DFT results

Li10PbSi2O10 (C2/m) | DFT-r2SCAN | mean phonon frequency (Li) 422 cm-1 | mean phonon frequency (Pb) 95 cm-1 | mean phonon frequency (Si) 583 cm-1 | mean phonon frequency (O) 448 cm-1
LaMg2TaN4 (Pmn21) | DFT-r2SCAN | nearest neighbours (Ta–N) 1.94 Å | nearest neighbours (Mg–N) 2.08 Å | nearest neighbours (La–N) 2.38 Å
Nb2V4O9 (P1) | DFT-r2SCAN | bulk modulus 177 GPa
CuTaO3 (R-3c) | DFT-PBEsol | net magnetic moment 0.00 μB per atom
LaPdSb (F-43m) | DFT-PBEsol (remark: without LO-TO splitting) | highest zone-center phonon frequency 148 cm⁻¹
NaMgBN2 (I-4m2) | DFT-r2SCAN | mean electron effective mass 0.45 electron masses
NiScPa2S5 (Cmc21) | DFT-r2SCAN | resistivity times mean free path along worst axis 230 ×10⁻¹⁶ Ω m² | spin polarisation of current 0.0 %
thortveitite (Sc2Si2O7) (C2/m), C(Si), 1 of 6 replaced | DFT-HSE06 | substitution energy 6.43 eV
cubic Ar(100) on top of trigonal CaSb2O6(10-12) | r²SCAN+rVV10 with HSE06 band edges | valence offset (film less substrate) -2.33 eV | conduction offset (film less substrate) 3.28 eV
Rb2AuTaS4 (Fddd) | r²SCAN+rVV10 | distance to the next valence band 0.34 eV
ZnNiH3 (Pm-3m) | WC | density of states within about 0.2 eV of the Fermi level 0.293 states/eV per atom
Co2Ni5Rh (Pbam) | DFT-r2SCAN | electrons per atom (filled shells, Co 3d) 7.7 | band centre from the Fermi level (filled shells, Co 3d) -3.04 eV | electrons per atom (filled shells, Ni 3d) 8.8 | band centre from the Fermi level (filled shells, Ni 3d) -2.37 eV | electrons per atom (filled shells, Rh 4d) 8.4 | band centre from the Fermi level (filled shells, Rh 4d) -3.34 eV
LiInAs2O7 (C2) | DFT-r2SCAN | hole mass (normal to the ab plane) 2.8 m_e | hole mass (along b) 3.3 m_e | hole mass (along a) 19 m_e
Ta3FeAl2C (Fd-3m) | DFT-r2SCAN | largest spin moment within a sphere 1.84 μB | mean spin splitting in the top 1 eV of filled states 0.082 eV | mean spin splitting in the bottom 1 eV of empty states 0.073 eV | largest spin polarisation of a current 15 % | best other order less best altermagnet 43 meV per magnetic atom
Mg4P6N12S (I-43m) | DFT-r2SCAN | formation energy -1.02 eV per atom
Ba11Os4O24 (I41/a) | DFT-HSE06 | sizes of the largest moments within atomic spheres (Os) 0.89 μB | sizes of the largest moments within atomic spheres (O) 0.10 μB
Ge2Sb2Se5 (P-3m1), electrons | r²SCAN + SOC (remark: The undoped crystal's own electrons and holes change the coefficient by 10 μV/K or more up to 10²⁰ per cm³ at 300 K, up to 10²⁰ at 600 K and up to 10²¹ at 900 K, and the second set's often at heavier doping and lower temperature too. Those values hang on the overlap, and on giving electrons and holes the same relaxation time. r2SCAN can close a real gap. HSE06 gives these bands no gap) | Seebeck coefficient at 900 K (doping 1e+18 per cm³) -29 μV/K | Seebeck coefficient at 900 K (doping 1e+19 per cm³) -31 μV/K | Seebeck coefficient at 900 K (doping 1e+20 per cm³) -49 μV/K | Seebeck coefficient at 900 K (doping 1e+21 per cm³) -75 μV/K
Hf5Ti2In5 (C2/m) | DFT-r2SCAN | nearest neighbours (Ti–In) 2.88 Å | nearest neighbours (Hf–Ti) 2.97 Å | nearest neighbours (Hf–In) 3.05 Å
LaNi4Pd8 (I4/mmm) | r²SCAN + SOC | spin magnetisation 0.28 T
CaMg4Pd (Pmma) | DFT-r2SCAN | wavelength (dip in reflectance) 620 nm | reflectance (dip in reflectance) 71 %
Sc4Ru3Rh (Fmmm) | DFT-r2SCAN | volume 16.4 Å³ per atom
AlHfBi (P4/nmm) | DFT-PBEsol | formation energy -0.18 eV per atom
Sc2Mg3 (R-3m) | DFT-r2SCAN | field gradient Vzz (Sc) 1.82 ×10²¹ V/m² | field gradient's asymmetry (Sc) 0.00 | quadrupole coupling size (Sc) 9.70 MHz | highest NQR line (Sc) 2.08 MHz
hexagonal Zr(0001)/c-BN(111)B Schottky contact, fit 2 | r²SCAN+rVV10 with HSE06 band edges (remark: this method failed a lab check: a barrier's change between two metals on one substrate) | electron barrier 3.33 eV | hole barrier 2.46 eV